Simulation summary

Compound & Space group & System & Theory & Result & lab value \\
\hline
Tc4GeSi & P4/mmm & - & DFT-PBEsol & magnetization M 0.00 μ_B/atom & - \\
InPt4Ce & F-43m & - & DFT-r2SCAN & V/N 18.4 Å^3/atom & - \\
Ga2ZnHf & P4/mmm & - & WC & density of electronic states g(E) within roughly 0.4 eV on either side of the Fermi level 0.276 states/eV per atom & - \\
MnHf3 & Immm & - & DFT-r2SCAN & real part of the dielectric constant at a wavelength of 633 nm 7.3; absorptive part ε_2 of the complex permittivity for 633 nm light 23 & - \\
NpPa3Na4N8 & R-3m & - & DFT-r2SCAN & V/N 15.4 Å^3/atom & - \\
Ga4Co3 & R-3m & - & DFT-r2SCAN & Bader partial charge averaged over Co sites -0.38 e; Bader partial charge averaged over Ga sites 0.29 e & - \\
BiLa3AsO (001) surface & P21/m & O termination above La & r2SCAN+rVV10 & workfunction 2.48 eV & - \\
rock salt zinc sulfide & - & - & DFT-HSE06 & computed E_gap 0.71 eV & ZnS (phase not stated): band gap 3.8 eV (n-type) \\
33R-silicon carbide & - & at 8 gigapascals & DFT-r2SCAN & lattice parameter a 3.044 Å; lattice parameter c 82.15 Å; D_calc 3.333 g cm⁻³; mean distance to the closest neighbouring atom 1.864 Å; minimum first-shell distance around C 1.863 Å; longest C bond length in the first coordination shell 1.872 Å & SiC (33R, R3m) at ambient pressure: a = 3.073, c = 82.94 Å; SiC (α, P63mc) at ambient pressure: density 3190 kg/m³ (ceramic) \\
Cr2MgF12 & P-1 & - & r2SCAN+U+rVV10 & bulk modulus B_0 22 GPa & - \\
Al10MgGeN12 & P-42m & - & DFT-HSE06 & V/N 10.6 Å^3/atom & - \\
Au5Sb3 & P4/mmm & - & DFT-r2SCAN & volume-normalized absorption cross section of a small nanosphere in water (400–700 nm) 11 μm²/μm³; volume-normalized absorption cross section of a small nanosphere in water (700–1350 nm) 1.9 μm²/μm³ & - \\
AmVSiO5 & P-1 & - & r2SCAN+U & Si 3p electron count per atom (filled states) 0.9; occupied Si 3p band center relative to the valence band maximum -6.47 eV; O 2p electron count per atom (filled states) 5.0; occupied O 2p band center relative to the valence band maximum -4.76 eV & - \\
Y3Rh2Ge3 & Cmcm & - & DFT-r2SCAN & Ge 4p electron count per atom (filled states) 3.0; DOS-weighted average of E − E_F over occupied Ge 4p states -2.84 eV & - \\
In2Al4As5Bi & P3m1 & - & DFT-r2SCAN & bulk modulus B_0 63 GPa & - \\
Cu3RhTi4 & P4mm & - & DFT-r2SCAN & lowest q = 0 optical phonon frequency ν_opt (minus sign if imaginary) 61.11 1/cm & - \\